compound; symmetry; case; theory; result
ZrNb3Ga2C2; P3m1; neutral Zr vacancy, Zr-rich; r2SCAN; "unrelaxed formation energy 4.59 eV; change of net moment 0.0 μB"
Ba4Ga2O7; P2_1/c; V_{O}⁰, 4e (0.28, 0.72, 0.23), O-rich environment; r2SCAN; "unrelaxed formation energy 4.91 eV; change of net moment 0.0 μB"
ordered In0.5Ga0.5Sb; I-42d; V_{In}⁰, In-rich conditions; r2SCAN+rVV10; unrelaxed formation energy 3.20 eV
cubic quadruple perovskite CaMn7O12; -; V_{Mn}⁰, 8c site (0.25, 0.25, 0.25), under Mn-rich conditions; r2SCAN+U; "unrelaxed formation energy 7.21 eV; change of net moment -7 μB"